First-principles data

compound & symmetry & case & method & result \\
\hline
InSiTe$_3$(10$\bar{1}$3) slab & P$\bar{3}$1m & Te termination above Te, SiTe, In, Te and Te & r2SCAN+rVV10 & outer atoms move out from slab middle (Te) -0.14 Å \\
Tl$_2$Cu$_2$Hf$_3$Se$_8$(20$\bar{1}$) slab & C2/m & Tl termination above Se & r2SCAN+rVV10 & outer atoms move out from slab middle (Tl) -0.33 Å \\
Mo5Ge3 & I4/mcm & (100) surface, ending in Mo over Ge & r2SCAN & outer atoms move out from slab middle (Mo) -0.42 Å \\
NdAuSn & P63mc & (10-10) surface, ending in half a plane of Nd over AuSn & r2SCAN & outer atoms move out from slab middle (Nd) -0.43 Å \\
H-phase Ti$_2$AlN(10$\bar{1}$0) slab & - & a half layer of N termination above Ti$_2$Al & r2SCAN & outer atoms move out from slab middle (N) -0.13 Å \\
TeO$_2$(10$\bar{1}$) slab & P$\bar{1}$ & O termination above Te & r2SCAN+rVV10 & outer atoms move out from slab middle (O) 0.00 Å \\
vacancy-ordered double perovskite Rb$_2$PdCl$_6$(111) slab & Fm$\bar{3}$m & RbCl$_3$ termination above Pd & r2SCAN+rVV10 & outer atoms move out from slab middle (Cl) 0.01 Å; outer atoms move out from slab middle (Rb) -0.13 Å \\
C15 Laves phase BaPt$_2$(100) slab & - & a half layer of Ba termination above 2 Pt & r2SCAN & outer atoms move out from slab middle (Ba) -0.04 Å \\
MgRhF6 & R-3 & (0001) surface, ending in half a plane of Mg over 3 F & r2SCAN & outer atoms move out from slab middle (Mg) -2.11 Å \\
Co$_5$B$_{16}$(001) slab & Pmma & B (out of 3 B) termination above B, 2 Co, a half layer of B, 2 B, 4 B, 2 B (out of 3 B) and 2 B & r2SCAN & outer atoms move out from slab middle (B) -0.41 Å \\
Sr$_2$BiGaO$_6$(101) slab & I4/m & a half layer of Ga termination above O & r2SCAN & outer atoms move out from slab middle (Ga) -0.68 Å \\
Sr2InOsO6 & P21/c & (010) surface, ending in O over O & r2SCAN & outer atoms move out from slab middle (O) -0.29 Å \\